First-principles data

Formula & Space group & System & Functional & Cr magnetic moment (topmost sites, within atomic spheres) [Bohr magnetons] \\
\hline
Ag2CrTe4 & No. 74 & (011) surface plane, outermost layer a half-occupied layer of Ag, subsurface Ag and 2 Te & r2SCAN+rVV10 & 3.03 \\